{"formula": "MgGa3", "sg": "Pm-3m", "xc": "GGA-PBE", "net magnetic moment [μB per formula unit]": 0.00}
{"formula": "CsLiPbO₃", "sg": "P2₁/m, #11", "xc": "r2SCAN+rVV10", "total magnetic moment per formula unit [μB]": 0.00}
{"formula": "SrFe2Se6", "sg": "P-31m", "xc": "HSE", "remark": "another spin order may be lower", "net moment [μB/formula unit]": 4.59}
{"formula": "Mg₂Ni₅CuB", "sg": "I4mm, #107", "xc": "r²SCAN", "total spin moment [μB/formula unit]": 0.00}
{"formula": "Mn₉Fe₄Si₃", "sg": "P4̄3m, #215", "xc": "r²SCAN", "total magnetization [μB per formula unit]": 11.00}
{"formula": "BaScSb", "sg": "I4/mmm, #139", "xc": "r2SCAN+rVV10", "total magnetic moment [μB/formula unit]": 0.91}
{"formula": "Ba₄Zr₃TiO₁₂", "sg": "Im3̄m, #229", "xc": "r²SCAN", "total spin moment [μB/formula unit]": 0.00}
{"formula": "BaMgSi", "sg": "I4₁md, #109", "xc": "r²SCAN", "net moment per formula unit [μB]": 0.00}
{"formula": "PbHB₂O₄F", "sg": "P1, #1", "xc": "r2SCAN+rVV10", "net moment [μB/formula unit]": 0.00}
{"formula": "VFe", "sg": "P4/mmm, #123", "xc": "r2SCAN+SOC", "remark": "doubtful; another spin order may be lower", "total spin moment [μB per formula unit]": 0.82}
{"formula": "NiFeF₄", "sg": "Pnc2, #30", "xc": "r2SCAN+U", "net magnetic moment [μB/formula unit]": 0.00}
{"formula": "Magnéli phase V₈O₁₅", "xc": "r²SCAN", "total spin moment [μB per formula unit]": 10.00}